Simulation summary

| Crystal | Space group | Theory | Result |
|---|---|---|---|
| Tm₂S₃ | P6₃/mcm, no. 193 | r2SCANh | unit cell volume 269.2 Å³; number of formula units Z 2 |
| Al₂YLaO₆ | P4/mmm, no. 123 | PBE | unit cell volume 107.0 Å³; number of formula units Z 1; volume per atom 10.70 Å³ |
| Sn₃Rh₆SrP | P6̄m2, no. 187 | PET-OMAD-S (machine-learned potential) | unit cell volume 187.2 Å³; number of formula units Z 1 |
| Sn₃BiLiTe₅ | R3m, no. 160 | r2SCAN+rVV10 | unit cell volume (hexagonal axes) 932.7 Å³; number of formula units Z 3 |
| RuTaN | P4/nmm, no. 129 | PBE | unit cell volume 72.86 Å³; number of atoms in the cell 6 |
| SnGe₅S₆ | P2/m, no. 10 | r²SCAN | unit cell volume (Z = 1) 245.1 Å³; volume per atom 20.42 Å³ |
| AlGaNP | R3m, no. 160 | r²SCAN | unit cell volume (hexagonal axes, Z = 3) 186.1 Å³ |
| TiTa₅C₃ | P3m1, no. 156 | MACE-MPA-0 (machine-learned potential) | unit cell volume (9 atoms) 123.1 Å³; volume per atom 13.68 Å³ |
| ScYH₄ | P4/mmm, no. 123 | r²SCAN | unit cell volume 62.10 Å³; number of formula units Z 1; volume per atom 10.35 Å³ |
| forsterite (Mg₂SiO₄) | - | r2SCAN+rVV10 | unit cell volume (28 atoms) 286.7 Å³ |
| β-cristobalite SiO₂ | I4̄2d, no. 122 | PET-OMat-S (machine-learned potential) | unit cell volume (12 atoms) 186.9 Å³ |
| Bi₄Se₄Br₃Cl | Cm, no. 8 | r2SCAN+D3(BJ) | unit cell volume 750.9 Å³; number of formula units Z 2 |
| MnB₂VO₆ | R3̄, no. 148 | vdW-DF-C09 | unit cell volume (hexagonal axes, Z = 3) 267.4 Å³ |
| HfCo₂Si₂ | I4/mmm, no. 139 | MACE-MPA-0 (machine-learned potential) | unit cell volume (Z = 2) 134.9 Å³; volume per atom 13.49 Å³ |
| TaYbCa₂O₆ | Pc, no. 7 | r²SCAN | unit cell volume 259.0 Å³; number of atoms in the cell 20 |
| chalcopyrite SnZnAs₂ | I4̄2d, no. 122 | PBE | unit cell volume 420.5 Å³; number of formula units Z 4; volume per atom 26.28 Å³ |
| La2Cu4GeSb3 | P-4m2 | MACE-MPA-0 (machine-learned potential) | unit cell volume (10 atoms) 212.0 Å³ |
| AlMn₄B₄ | Immm, no. 71 | r²SCAN | unit cell volume (18 atoms) 164.5 Å³; volume per atom 9.140 Å³ |
| BiCa₃Br₃ | Pm3̄m, no. 221 | r2SCAN+rVV10 | unit cell volume (Z = 1) 228.1 Å³ |
| PbRh₄La₄Si₃ | I4mm, no. 107 | PBEsol | unit cell volume (24 atoms) 518.9 Å³ |
| BaNa₂SiO₄ | P1̄, no. 2 | r²SCAN | unit cell volume 241.9 Å³; number of formula units Z 2 |
| RhNaS₂ | R3̄m, no. 166 | PBEsol | unit cell volume (hexagonal axes, 12 atoms) 208.4 Å³ |
| Zn₁₅CaSi₈O₄₀ | P1, no. 1 | r²SCAN | unit cell volume (Z = 1) 877.4 Å³ |
| Tl2Te3Br | Cmcm | r2SCAN+rVV10 | unit cell volume 811.9 Å³; number of formula units Z 4 |